GeZr2S3Se3 (P3m1) / vdW-DF2 (remark: without LO-TO splitting) / highest zone-center phonon frequency: 300 cm⁻¹
PtAgCuAl (Pmmm) / PET-OMat-S (machine-learned potential) (remark: without LO-TO splitting) / highest zone-center phonon frequency: 237 cm⁻¹
VMo2Se2S4 (P3m1) / r2SCAN+U+rVV10 (remark: without LO-TO splitting) / highest zone-center phonon frequency: 465 cm⁻¹
CoPdNi2 (R3m) / PET-OMat-S (machine-learned potential) (remark: without LO-TO splitting) / highest zone-center phonon frequency: 295 cm⁻¹
AgTlSe2 (R-3m), +2.4% biaxial strain in (11-20), no Poisson relaxation / DFT (PBEsol) (remark: without LO-TO splitting) / highest zone-center phonon frequency: 133 cm⁻¹
Cu2CoSiO5 (C2/m) / r2SCAN+U (remark: without LO-TO splitting) / highest zone-center phonon frequency: 970 cm⁻¹
CuAlSTe (I2_12_12_1) / PET-OMAD-S (machine-learned potential) (remark: without LO-TO splitting) / highest zone-center phonon frequency: 381 cm⁻¹
Cs4TlI4Cl (I4), uniaxial strain ∥ [100]: -1.6% / hybrid DFT (HSE06) (remark: without LO-TO splitting) / highest zone-center phonon frequency: 101 cm⁻¹
BaZnTe2O7 (Ama2), at 5 gigapascals / DFT (r2SCAN) (remark: without LO-TO splitting) / highest zone-center phonon frequency: 810 cm⁻¹
Ba2ScLiO4 (P4/mmm) / MACE-MPA-0 (machine-learned potential) (remark: without LO-TO splitting) / highest zone-center phonon frequency: 853 cm⁻¹
Mg8SeSTe6 (Pm), under uniaxial strain of +2% in the [010] direction, other dimensions fixed / hybrid DFT (HSE06) (remark: without LO-TO splitting) / highest zone-center phonon frequency: 303 cm⁻¹
Ni2In3 (P-3m1) / BEEF-vdW (remark: without LO-TO splitting) / highest zone-center phonon frequency: 191 cm⁻¹
In2Ga5N7 (R3m) / MACE-MPA-0+D3(BJ) (machine-learned potential) (remark: without LO-TO splitting) / highest zone-center phonon frequency: 712 cm⁻¹
ScTaN2O (Fmmm) / MACE-MPA-0 (machine-learned potential) (remark: without LO-TO splitting) / highest zone-center phonon frequency: 962 cm⁻¹
Sr4Y2Cu4Fe2O15 (Fmmm) / r2SCAN+U (remark: has imaginary modes; without LO-TO splitting) / highest zone-center phonon frequency: 754 cm⁻¹
SrNi2Cd (R-3m) / hybrid DFT (HSE06) (remark: without LO-TO splitting) / highest zone-center phonon frequency: 218 cm⁻¹